With DFT (r2SCAN), we obtain for Gd₂O₂Te (space group I4/mmm) (remark: without LO-TO splitting) a highest zone-center phonon frequency of 490 cm-1.
Calculations on ordered AlTe₀.₅S₀.₅ (space group R3m) with PET-OMat-S (machine-learned potential) (remark: doubtful: it relaxed to a cell whose proportions differ from the given one's by over 8%; without LO-TO splitting) yield a highest zone-center phonon frequency of 339 cm-1.
With DFT-PBEsol, we obtain for Pb₃ZnSTe₂Se (space group Pm) (+2.4% axial strain along [001] at fixed cross-section) (remark: without LO-TO splitting) a highest zone-center phonon frequency of 205 cm-1.
With PET-OMat-S (machine-learned potential), we obtain for MgPb₂SnS₄ (magnesium lead tin sulfide) (space group P2/m) (+2.4% axial strain in the [100] direction) (remark: without LO-TO splitting) a highest zone-center phonon frequency of 239 cm-1.
With optB88-vdW, we obtain for SnGe₈Si₃ (space group P3m1) (remark: without LO-TO splitting) a highest zone-center phonon frequency of 371 cm-1.
With DFT-PBEsol, we obtain for ordered Mg₀.₅Cd₀.₅Sc₄Zr (space group I4/mmm) (+1.6% (110) biaxial strain) (remark: without LO-TO splitting) a highest zone-center phonon frequency of 250 cm-1.
Calculations on Y₃PtZn₃Si₂ (yttrium platinum zinc silicide) (space group P6̄2m) with PET-OMat-S (machine-learned potential) (remark: without LO-TO splitting) yield a highest zone-center phonon frequency of 284 cm-1.
With vdW-DF2, we obtain for AuAlSe₂ (gold aluminum selenide) (space group P4₂/m) (remark: without LO-TO splitting) a highest zone-center phonon frequency of 389 cm-1.